crystal & symmetry & theory & result \\
\hline
HfTiNi4Al2 & P4/mmm & r²SCAN & partial DOS of Hf 5d states at E$_F$ per eV and Hf atom 0.71; partial DOS of Ti 3d states at E$_F$ per eV and Ti atom 0.98; partial DOS of Ni 3d states at E$_F$ per eV and Ni atom 0.68; partial DOS of Al 3p states at E$_F$ per eV and Al atom 0.34 \\
orthorhombic PtIn$_{10}$Se$_{10}$ & Pbam & r2SCAN+rVV10 & partial DOS of Pt 5d states at E$_F$ per eV and Pt atom 0.001; partial DOS of In 5s states at E$_F$ per eV and In atom 0.008; partial DOS of In 5p states at E$_F$ per eV and In atom 0.009; partial DOS of Se 4p states at E$_F$ per eV and Se atom 0.033 \\
rhombohedral Ti$_3$NbSe$_8$ & R$\bar{3}$m & r2SCAN+rVV10 & partial DOS of Ti 3d states at E$_F$ per eV and Ti atom 0.79; partial DOS of Nb 4d states at E$_F$ per eV and Nb atom 1.33; partial DOS of Se 4p states at E$_F$ per eV and Se atom 0.17 \\
Cs3RbCa2F9 & P-3m1 & r²SCAN & partial DOS of Ca 3d states at E$_F$ per eV and Ca atom 0.020; partial DOS of F 2p states at E$_F$ per eV and F atom 1.51 \\
BaPtGa3 & I4mm & r²SCAN & partial DOS of Ba 5d states at E$_F$ per eV and Ba atom 0.50; partial DOS of Pt 5d states at E$_F$ per eV and Pt atom 0.27; partial DOS of Ga 4s states at E$_F$ per eV and Ga atom 0.055; partial DOS of Ga 4p states at E$_F$ per eV and Ga atom 0.40 \\
monoclinic CuTaNbTe$_4$ & Pm & r²SCAN & partial DOS of Cu 3d states at E$_F$ per eV and Cu atom 0.15; partial DOS of Ta 5d states at E$_F$ per eV and Ta atom 0.74; partial DOS of Nb 4d states at E$_F$ per eV and Nb atom 1.01; partial DOS of Te 5s states at E$_F$ per eV and Te atom 0.011; partial DOS of Te 5p states at E$_F$ per eV and Te atom 0.24 \\
orthorhombic ScFeB$_2$ & Pnma & r²SCAN & partial DOS of Sc 3d states at E$_F$ per eV and Sc atom 0.12; partial DOS of Fe 3d states at E$_F$ per eV and Fe atom 0.48; partial DOS of B 2p states at E$_F$ per eV and B atom 0.039 \\
tetragonal CaMg$_{12}$ & I4/mmm & r²SCAN & partial DOS of Ca 3d states at E$_F$ per eV and Ca atom 0.69 \\
rhombohedral Eu$_2$SnBr$_6$ & R$\bar{3}$m & r2SCAN+rVV10 & partial DOS of Eu 5d states at E$_F$ per eV and Eu atom 0.002; partial DOS of Eu 4f states at E$_F$ per eV and Eu atom 0.64; partial DOS of Sn 5s states at E$_F$ per eV and Sn atom 0.00; partial DOS of Sn 5p states at E$_F$ per eV and Sn atom 0.028; partial DOS of Br 4p states at E$_F$ per eV and Br atom 0.004 \\
hexagonal Sr$_2$PdCuP$_2$ & P$\bar{6}$m2 & r²SCAN & partial DOS of Sr 4d states at E$_F$ per eV and Sr atom 0.088; partial DOS of Pd 4d states at E$_F$ per eV and Pd atom 0.21; partial DOS of Cu 3d states at E$_F$ per eV and Cu atom 0.13; partial DOS of P 3p states at E$_F$ per eV and P atom 0.27 \\
Y3ScO & Pm-3m & r²SCAN & partial DOS of Y 4d states at E$_F$ per eV and Y atom 0.90; partial DOS of Sc 3d states at E$_F$ per eV and Sc atom 1.10; partial DOS of O 2p states at E$_F$ per eV and O atom 0.040 \\
tetragonal CaAl$_{12}$ & I4/mmm & r²SCAN & partial DOS of Ca 3d states at E$_F$ per eV and Ca atom 0.34; partial DOS of Al 3p states at E$_F$ per eV and Al atom 0.25 \\